First-principles data

crystal & symmetry & system & theory & remark & result \\
\hline
La2 Mg1 O6 Pt1 & P2$_1$/c, monoclinic & Sm-on-La substitution, optimal growth conditions for forming the defect & r2SCAN with HSE06 band edges & further charges may be stable & energy of defect formation with the Fermi level at the gap centre 0.15 eV \\
H5 Ir1 Y1 & Immm, orthorhombic & - & r²SCAN & - & cell volume per atom 8.7 Å³ per atom \\